First-principles data

- LaI [R3̄m, No. 166]: DFT-r2SCAN unit cell volume (hexagonal axes, Z = 6) 513.8 Å³
- TaNi₄IrBi₂ [P4/mmm, No. 123]: DFT-r2SCAN unit cell volume 157.0 Å³, number of atoms in the cell 8